DFT results

CaMg$_3$Bi$_3$ in R$\bar{3}$ by r²SCAN+rVV10 -> calculated band gap 0.00 eV
CdSb2 in P-3m1 by r²SCAN+rVV10 -> calculated band gap 0.00 eV
Zr$_8$LiPdAg$_2$ in I4/mmm by HSE12 -> calculated band gap 0.00 eV
calcite-type FeBO3 in R-3c, on the r2SCAN+U structure by G0W0@r²SCAN with spin-orbit coupling -> calculated band gap 3.26 eV